When TaCoRuGa (F-43m) is calculated with r²SCAN+SOC, the orbital contribution to the Co magnetic moment with spins oriented along the c axis is 0.061 Bohr magnetons, the orbital contribution to the Ru magnetic moment with spins oriented along the c axis is 0.007 Bohr magnetons and the orbital contribution to the Co magnetic moment with spins oriented along the a axis is 0.057 Bohr magnetons.
We ran r²SCAN+SOC on VCo8 intermetallic (I4/mmm, #139) and found that its orbital contribution to the V magnetic moment with spins oriented along the c axis is -0.023 Bohr magnetons and its orbital contribution to the V magnetic moment with spins oriented along the a axis is -0.020 Bohr magnetons.
We ran r²SCAN+SOC on Ta2Co2Au (P4/mbm) and found that its orbital contribution to the Co magnetic moment with spins oriented along the c axis is 0.044 Bohr magnetons and its orbital contribution to the Co magnetic moment with spins oriented along the a axis is 0.054 Bohr magnetons.
We ran r²SCAN+SOC on HfCoAs2 (P4/nmm) and found that its orbital contribution to the Co magnetic moment with spins oriented along the c axis is 0.052 Bohr magnetons and its orbital contribution to the Co magnetic moment with spins oriented along the a axis is 0.047 Bohr magnetons.
We ran r²SCAN+SOC on VCo4Pt (P6/mmm) and found that its orbital contribution to the Co magnetic moment with spins oriented along the a axis is 0.067 Bohr magnetons and its orbital contribution to the Pt magnetic moment with spins oriented along the a axis is 0.025 Bohr magnetons.
We ran r²SCAN+SOC on MnPdCuGa intermetallic (F-43m, #216) and found that its orbital contribution to the Mn magnetic moment with spins oriented along the a axis is 0.005 Bohr magnetons, its orbital contribution to the Pd magnetic moment with spins oriented along the a axis is 0.010 Bohr magnetons and its orbital contribution to the Cu magnetic moment with spins oriented along the a axis is 0.004 Bohr magnetons.
When HfMnRhPt intermetallic (I-4m2, #119) is calculated with r²SCAN+SOC, the orbital contribution to the Hf magnetic moment with spins oriented along the c axis is -0.002 Bohr magnetons and the orbital contribution to the Hf magnetic moment with spins oriented along the a axis is -0.001 Bohr magnetons.
We ran r²SCAN+SOC on the lithium chromium vanadium oxide Li2CrVO4 (C2/m, #12) and found that its Cr orbital moment for magnetization along the b axis is -0.023 Bohr magnetons and its V orbital moment for magnetization along the b axis is -0.037 Bohr magnetons.